M'-YTaO4 (space group P2/c), Cl on O's site, site 4g at 0.25 0.08 0.6, in the growth that favours it most / r2SCAN with HSE06 band edges / defect formation energy at mid-gap 0.99 eV
monoclinic Y₂OS₂ (space group P2₁/c), point defect Zr_Y, lattice site 4e (0.08, 0.14, 0.32), growth environment where the defect forms most readily / r2SCAN with HSE06 band edges (remark: further charges may be stable) / defect formation energy at mid-gap -0.29 eV
TmAgSe2 (space group P212121), Ag vacancy, in the growth that favours it most / r2SCAN with HSE06 band edges / defect formation energy at mid-gap -0.38 eV
tetragonal magnesium indium aluminum telluride MgInAlTe₄ (space group I4̄), point defect F_Te, at the chemical potential limit most favorable to the defect / r2SCAN+rVV10 with HSE06 band edges (remark: further charges may be stable) / defect formation energy at mid-gap 1.88 eV
orthorhombic strontium zirconium oxide SrZrO₃ (space group Pnma), point defect Cr_Zr, at the chemical potential limit most favorable to the defect / r2SCAN with HSE06 band edges / defect formation energy at mid-gap 0.23 eV
tetragonal BiOCl (space group P4/nmm), N on O's site, in the growth that favours it most / r2SCAN+rVV10 with HSE06 band edges / defect formation energy at mid-gap 2.20 eV
monoclinic strontium neodymium tantalum oxide Sr₂NdTaO₆ (space group P2₁/c), point defect Ti_Ta, at the chemical potential limit most favorable to the defect / r2SCAN with HSE06 band edges (remark: further charges may be stable) / defect formation energy at mid-gap 0.52 eV
tetragonal magnesium beryllium tin arsenide MgBeSn₂As₄ (space group I4̄), point defect Li_Mg, at the chemical potential limit most favorable to the defect / r2SCAN+rVV10 with HSE06 band edges (remark: further charges may be stable) / defect formation energy at mid-gap 0.38 eV
pseudowollastonite-type YSiO₂N (space group C2/c), point defect N_Si, 8f site at (0.22, 0.46, 0.12), most favorable growth conditions for the defect / r2SCAN with HSE06 band edges (remark: further charges may be stable; By its imaginary polar vibration the perfect crystal would distort at 0 K, and these numbers are for the undistorted form) / defect formation energy at mid-gap 7.19 eV
cubic magnesium cadmium telluride MgCd₇Te₈ (space group F4̄3m), point defect Cd_Te, lattice site 16e (0.62, 0.62, 0.62), growth environment where the defect forms most readily / r2SCAN+rVV10 with HSE06 band edges / defect formation energy at mid-gap 1.98 eV
NASICON-type SrZr₄P₆O₂₄, point defect V_Sr, at the chemical potential limit most favorable to the defect / r2SCAN with HSE06 band edges (remark: further charges may be stable) / defect formation energy at mid-gap -0.63 eV
beta-SrNH, point defect S_N, at the chemical potential limit most favorable to the defect / r2SCAN with HSE06 band edges (remark: further charges may be stable) / defect formation energy at mid-gap 0.95 eV